DFT results

When BaCaZn2Cd2 [No. 164] is calculated with r²SCAN, the lowest zone-centre optic mode frequency (negative when imaginary) is 57.04 1/cm. When WNi2 [No. 191] is calculated with EAM (force field), the lowest zone-centre optic mode frequency (negative when imaginary) is 34.01 1/cm.